| compound | symmetry | method | computed band gap [eV] | observed |
|---|---|---|---|---|
| triclinic Ag16Cu8IrO32P7 | P1 | HSE06 | 1.31 | - |
| monoclinic CeLiCsS3 | P2_1/m | HSE06 | 2.22 | - |
| cubic ordered Zn0.25Cd0.75Te | P-43m | AM05 | 0.73 | - |
| Ag2S | P212121 | r2SCAN | 0.00 | Ag2S (P21/c): band gap = 1.0 eV (300 K) |